1. cubic Ba6SnGeO2 in Fm-3m, cubic: MACE-MPA-0 (machine-learned potential) conventional cell volume 1293 Å³, number of formula units Z 4
2. trigonal Cu5O3 in P-3m1, trigonal: r²SCAN conventional cell volume (16 atoms) 206.9 Å³
3. monoclinic Ba2CuAg3O4 in C2/m, monoclinic: PBEsol+D3(BJ) conventional cell volume 338.9 Å³, number of atoms in the cell 20
4. paramontroseite VO2: r²SCAN conventional cell volume (Z = 4) 126.6 Å³
5. cubic ZrTa2 in Fd-3m, cubic: r²SCAN conventional cell volume (Z = 8) 484.0 Å³
6. fcc Al: EAM (force field) conventional cell volume (4 atoms) 66.44 Å³
7. triclinic Ti8Fe3CoIn4 in P1, triclinic: GGA-PBEsol conventional cell volume (16 atoms) 259.4 Å³, volume per atom 16.21 Å³
8. 1T-HfS2: r2SCAN+D3(BJ) conventional cell volume 67.05 Å³, number of atoms in the cell 3, volume per atom 22.35 Å³
9. D022 NbAl3 in I4/mmm, tetragonal: optB88-vdW conventional cell volume 128.2 Å³, number of atoms in the cell 8
10. L12 TaCo3 in Pm-3m, cubic: LAK conventional cell volume 48.89 Å³, number of formula units Z 1
11. monoclinic MoAs3 in P21/m, monoclinic: r²SCAN conventional cell volume (Z = 2) 156.2 Å³
12. cubic Sc6In2N in Fm-3m, cubic: GGA-PBEsol conventional cell volume 705.6 Å³, number of formula units Z 4, volume per atom 19.60 Å³
13. tetragonal Nb3P2 in P4/mbm, tetragonal: r²SCAN conventional cell volume 154.5 Å³, number of formula units Z 2
14. orthorhombic TiVO4 in Cmmm, orthorhombic: GGA-PBEsol conventional cell volume 120.4 Å³, number of atoms in the cell 12, volume per atom 10.03 Å³
15. In4Ga2Te3Se3 in Cm: r2SCAN+D3(BJ) conventional cell volume (24 atoms) 740.9 Å³, volume per atom 30.87 Å³
16. orthorhombic ScHfZrTi5 in Amm2, orthorhombic: MACE-MPA-0 (machine-learned potential) conventional cell volume 307.7 Å³, number of atoms in the cell 16
17. orthorhombic LiAu3 in Fmmm, orthorhombic: GGA-PBE conventional cell volume (Z = 4) 272.5 Å³
18. hexagonal Sc3Zr3CuTe2 in P-62m, hexagonal: r²SCAN conventional cell volume 191.8 Å³, number of formula units Z 1
19. cubic Cs2CdZnF6 in Fm-3m, cubic: optB88-vdW conventional cell volume 671.7 Å³, number of formula units Z 4
20. monoclinic Mn2Ga9 in P21/c, monoclinic: r²SCAN conventional cell volume 372.5 Å³, number of formula units Z 2
21. hexagonal Mg3ScN3 in P63/mmc, hexagonal: r²SCAN conventional cell volume 169.3 Å³, number of atoms in the cell 14, volume per atom 12.09 Å³
22. triclinic In4GaAlP2As4 in P1, triclinic: r²SCAN conventional cell volume 306.0 Å³, number of atoms in the cell 12
23. tetragonal BaSr5GaBiO2 in P4/mmm, tetragonal: SevenNet-l3i5 (machine-learned potential) conventional cell volume (10 atoms) 291.0 Å³, volume per atom 29.10 Å³
24. Ga4P3Sb in P-43m: MACE-MPA-0 (machine-learned potential) conventional cell volume (8 atoms) 183.0 Å³